Computed values

| Formula | Symmetry | Functional | Result |
|---|---|---|---|
| LaNaGeS4 | No. 4 | r2SCAN meta-GGA | conventional cell volume (14 atoms) 363.3 Å³ |
| ZnLa2Ca2 | No. 63 | DFT (PBEsol) | conventional cell volume 637.7 Å³; number of formula units Z 4 |
| layered RhLiO2 | - | DFT (PBEsol) | conventional cell volume (hexagonal axes) 112.1 Å³; number of atoms in the cell 12; volume per atom 9.339 Å³ |
| OsO3 | Pm-3m | r2SCAN meta-GGA | conventional cell volume (4 atoms) 51.88 Å³ |
| BiSb3 | No. 166 | r2SCAN+rVV10 | conventional cell volume (hexagonal axes, 24 atoms) 765.6 Å³ |
| AlInO3 | No. 9 | SevenNet-l3i5 (machine-learned potential) | conventional cell volume 309.9 Å³; number of atoms in the cell 20 |
| AuCsO | No. 63 | DFT (PBEsol) | conventional cell volume (Z = 4) 357.0 Å³ |
| InCuNi2 | No. 187 | PET-OMat-S (machine-learned potential) | conventional cell volume 186.1 Å³; number of atoms in the cell 12 |
| TcRu2RhB6 | P3m1 | r2SCAN meta-GGA | conventional cell volume 94.60 Å³; number of atoms in the cell 10 |
| SbAs3N4O4 | P1 | r2SCAN meta-GGA | conventional cell volume 193.2 Å³; number of formula units Z 1 |
| HfMo | Pm-3m | PET-OMat-S (machine-learned potential) | conventional cell volume (2 atoms) 36.52 Å³ |
| Pb3BiP3O12 | No. 9 | vdW-DF-cx | conventional cell volume (76 atoms) 1116 Å³; volume per atom 14.68 Å³ |
| TlNaTeF6 | No. 163 | r2SCAN meta-GGA | conventional cell volume (18 atoms) 350.5 Å³ |
| SnU2Rb2Te6 | No. 12 | r2SCAN+rVV10 | conventional cell volume 893.4 Å³; number of formula units Z 2 |
| BAlN2 | No. 31 | SevenNet-l3i5 (machine-learned potential) | conventional cell volume 65.16 Å³; number of atoms in the cell 8; volume per atom 8.145 Å³ |
| CuRhNb | No. 107 | r2SCAN meta-GGA | conventional cell volume (6 atoms) 87.84 Å³ |